Simulation summary

According to the Wannier-Mott model (on r2SCAN's masses and permittivity), BaCd3O4 [I-42m] has a Wannier exciton Bohr radius a_X of 18.6 Å and an exciton binding energy in the hydrogenic Wannier model of 0.073 eV.
According to r2SCAN+rVV10, CaMg2N2 [P-3m1] has a V/N of 13.0 Å^3/atom.
At the r²SCAN level, ordered W0.5Mo0.5O3 [Pmn21] shows a crystallographic density D_x of 6.02 g/cm3, an energy above the lowest-energy combination of other phases of 55 meV/atom and a cohesive energy per atom of 5.97 eV/atom.
At the PBE+D3(BJ) level, In6Ga6P9Sb2As [Pm] shows a theoretical band gap E_g of 0.16 eV.